{"compound": "SrSe2", "space_group": "I4/mcm", "system": "electrons", "method": "HSE06 + SOC", "peak τ-scaled power factor σS²/τ at room temperature [×10¹⁰ W/(m K² s)]": 28, "peak τ-scaled power factor σS²/τ at 600 K [×10¹⁰ W/(m K² s)]": 87, "peak τ-scaled power factor σS²/τ at 900 K [×10¹⁰ W/(m K² s)]": 140}
{"compound": "ordered Ba1.5Sr0.5Si", "space_group": "Pmc21, no. 26", "system": "CB electrons", "method": "HSE06 + SOC", "peak τ-scaled power factor σS²/τ at room temperature [×10¹⁰ W/(m K² s)]": 3.9, "peak τ-scaled power factor σS²/τ at 600 K [×10¹⁰ W/(m K² s)]": 12, "peak τ-scaled power factor σS²/τ at 900 K [×10¹⁰ W/(m K² s)]": 22}
{"compound": "Sr3Al2Ge4", "space_group": "C2/m, no. 12", "system": "mobile holes (h⁺)", "method": "HSE06 + SOC", "peak τ-scaled power factor σS²/τ at room temperature [×10¹⁰ W/(m K² s)]": 5.5, "peak τ-scaled power factor σS²/τ at 600 K [×10¹⁰ W/(m K² s)]": 16, "peak τ-scaled power factor σS²/τ at 900 K [×10¹⁰ W/(m K² s)]": 30}
{"compound": "NbO2", "space_group": "C2/m, no. 12", "system": "CB electrons", "method": "r²SCAN + SOC", "remark": "The undoped crystal's own electrons and holes change the coefficient by 10 μV/K or more up to 10²⁰ per cm³ at 300 K, up to 10²¹ at 600 K and up to 10²¹ at 900 K, and the second set's often at heavier doping and lower temperature too. Those values hang on the overlap, and on giving electrons and holes the same relaxation time. r2SCAN can close a real gap. HSE06 gives these bands a gap of 0.33 eV", "peak τ-scaled power factor σS²/τ at room temperature [×10¹⁰ W/(m K² s)]": 5.0, "peak τ-scaled power factor σS²/τ at 600 K [×10¹⁰ W/(m K² s)]": 8.4, "peak τ-scaled power factor σS²/τ at 900 K [×10¹⁰ W/(m K² s)]": 8.7}
{"compound": "La2SiO4(CO3)", "space_group": "P-1", "system": "electrons", "method": "r²SCAN + SOC", "remark": "The electrons are so heavy that they may hop rather than move in bands, which the calculation assumes", "peak τ-scaled power factor σS²/τ at room temperature [×10¹⁰ W/(m K² s)]": 2.7, "peak τ-scaled power factor σS²/τ at 600 K [×10¹⁰ W/(m K² s)]": 2.8, "peak τ-scaled power factor σS²/τ at 900 K [×10¹⁰ W/(m K² s)]": 2.6}
{"compound": "As2Se2S", "space_group": "R-3m, no. 166", "system": "mobile holes (h⁺)", "method": "r²SCAN + SOC", "remark": "The undoped crystal's own electrons and holes change the coefficient by 10 μV/K or more up to 10¹⁸ per cm³ at 600 K and up to 10¹⁹ at 900 K, and the second set's often at heavier doping and lower temperature too. Those values hang on the gap, and on giving electrons and holes the same relaxation time. r2SCAN usually makes a gap too narrow. HSE06 gives these bands a gap of 0.80 eV", "peak τ-scaled power factor σS²/τ at room temperature [×10¹⁰ W/(m K² s)]": 26, "peak τ-scaled power factor σS²/τ at 600 K [×10¹⁰ W/(m K² s)]": 64, "peak τ-scaled power factor σS²/τ at 900 K [×10¹⁰ W/(m K² s)]": 96}
{"compound": "Sr2(SeO4)F2", "space_group": "C2/c", "system": "electrons", "method": "r²SCAN + SOC", "peak τ-scaled power factor σS²/τ at room temperature [×10¹⁰ W/(m K² s)]": 3.2, "peak τ-scaled power factor σS²/τ at 600 K [×10¹⁰ W/(m K² s)]": 8.6, "peak τ-scaled power factor σS²/τ at 900 K [×10¹⁰ W/(m K² s)]": 15}
{"compound": "SrCaMgAsP", "space_group": "Cmc21, no. 36", "system": "CB electrons", "method": "HSE06 + SOC", "peak relaxation-time-normalized power factor at 600 K with S at least 100 μV K⁻¹ in absolute value [×10¹⁰ W/(m K² s)]": 10, "peak relaxation-time-normalized power factor at 900 K with S at least 100 μV K⁻¹ in absolute value [×10¹⁰ W/(m K² s)]": 22}
{"compound": "Pb3ZrTi2O9", "space_group": "Pmm2, no. 25", "system": "CB electrons", "method": "r²SCAN + SOC", "peak τ-scaled power factor σS²/τ at room temperature [×10¹⁰ W/(m K² s)]": 11, "peak τ-scaled power factor σS²/τ at 600 K [×10¹⁰ W/(m K² s)]": 16, "peak τ-scaled power factor σS²/τ at 900 K [×10¹⁰ W/(m K² s)]": 19}
{"compound": "Lu3NbO7", "space_group": "P-1", "system": "electrons", "method": "r²SCAN + SOC", "peak τ-scaled power factor σS²/τ at room temperature [×10¹⁰ W/(m K² s)]": 9.4, "peak τ-scaled power factor σS²/τ at 600 K [×10¹⁰ W/(m K² s)]": 18, "peak τ-scaled power factor σS²/τ at 900 K [×10¹⁰ W/(m K² s)]": 25}
{"compound": "YAgSeS", "space_group": "P21, no. 4", "system": "CB electrons", "method": "r²SCAN + SOC", "peak relaxation-time-normalized power factor at room temperature with S at least 100 μV K⁻¹ in absolute value [×10¹⁰ W/(m K² s)]": 2.7, "peak relaxation-time-normalized power factor at 600 K with S at least 100 μV K⁻¹ in absolute value [×10¹⁰ W/(m K² s)]": 34}
{"compound": "BaGaGeH", "space_group": "P3m1, no. 156", "system": "CB electrons", "method": "r²SCAN + SOC", "remark": "The undoped crystal's own electrons and holes change the coefficient by 10 μV/K or more up to 10¹⁸ per cm³ at 900 K, and the second set's often at heavier doping and lower temperature too. Those values hang on the gap, and on giving electrons and holes the same relaxation time. r2SCAN usually makes a gap too narrow. HSE06 gives these bands a gap of 0.81 eV", "peak τ-scaled power factor σS²/τ at room temperature [×10¹⁰ W/(m K² s)]": 16, "peak τ-scaled power factor σS²/τ at 600 K [×10¹⁰ W/(m K² s)]": 43, "peak τ-scaled power factor σS²/τ at 900 K [×10¹⁰ W/(m K² s)]": 73}
{"compound": "NdBi2O4I", "space_group": "P4/mmm, no. 123", "system": "mobile holes (h⁺)", "method": "HSE06", "peak τ-scaled power factor σS²/τ at room temperature [×10¹⁰ W/(m K² s)]": 16, "peak τ-scaled power factor σS²/τ at 600 K [×10¹⁰ W/(m K² s)]": 34, "peak τ-scaled power factor σS²/τ at 900 K [×10¹⁰ W/(m K² s)]": 59}
{"compound": "BeF2", "space_group": "P6222, no. 180", "system": "mobile holes (h⁺)", "method": "r²SCAN + SOC", "remark": "The holes are so heavy that they may hop rather than move in bands, which the calculation assumes", "peak τ-scaled power factor σS²/τ at room temperature [×10¹⁰ W/(m K² s)]": 20, "peak τ-scaled power factor σS²/τ at 600 K [×10¹⁰ W/(m K² s)]": 21, "peak τ-scaled power factor σS²/τ at 900 K [×10¹⁰ W/(m K² s)]": 20}
{"compound": "Sc3VO7", "space_group": "C2221, no. 20", "system": "mobile holes (h⁺)", "method": "r²SCAN + SOC", "peak τ-scaled power factor σS²/τ at room temperature [×10¹⁰ W/(m K² s)]": 10, "peak τ-scaled power factor σS²/τ at 600 K [×10¹⁰ W/(m K² s)]": 23, "peak τ-scaled power factor σS²/τ at 900 K [×10¹⁰ W/(m K² s)]": 30}
{"compound": "Ag2SnTe2Se", "space_group": "Cmc21, no. 36", "system": "mobile holes (h⁺)", "method": "HSE06 + SOC", "peak relaxation-time-normalized power factor at room temperature with S at least 100 μV K⁻¹ in absolute value [×10¹⁰ W/(m K² s)]": 6.7}